Simulation summary

Pt2PdMg3Sc3 (space group P-62m) / r²SCAN / Re(ε) at 633 nm -9.1 / imaginary permittivity ε″ at 633 nm 18
Zn2AgRh (space group P4/mmm) / r²SCAN / Re(ε) at 633 nm 2.4 / imaginary permittivity ε″ at 633 nm 13
Sr3Ga2Si4 (space group C2/m) / r²SCAN / Re(ε) at 633 nm 13 / imaginary permittivity ε″ at 633 nm 16
ZrRhIrSn (space group F-43m) / r²SCAN / Re(ε) at 633 nm 14 / imaginary permittivity ε″ at 633 nm 14
V4Mo4Cr (space group I4/mmm) / r²SCAN / Re(ε) at 633 nm -0.38 / imaginary permittivity ε″ at 633 nm 30
LaMg2Ni2 (space group I4/mmm) / r²SCAN / Re(ε) at 633 nm -6.8 / imaginary permittivity ε″ at 633 nm 20
Sn3Sr (space group R-3m) / r²SCAN / Re(ε) at 633 nm -14 / imaginary permittivity ε″ at 633 nm 26
V2MnNiIr2Al2 (space group P-4m2) / r²SCAN / Re(ε) at 633 nm 4.6 / imaginary permittivity ε″ at 633 nm 20
CuCoIrS4 (space group Imma) / r²SCAN / Re(ε) at 633 nm 11 / imaginary permittivity ε″ at 633 nm 11
Zr2NiPd3Al2 (space group P3m1) / r²SCAN / Re(ε) at 633 nm 9.5 / imaginary permittivity ε″ at 633 nm 12
Sc6Ru5Pd (space group Immm) / r²SCAN / Re(ε) at 633 nm 2.2 / imaginary permittivity ε″ at 633 nm 12
Al2AuIr2NiTi2 (space group P-4m2) / r²SCAN / Re(ε) at 633 nm 5.6 / imaginary permittivity ε″ at 633 nm 25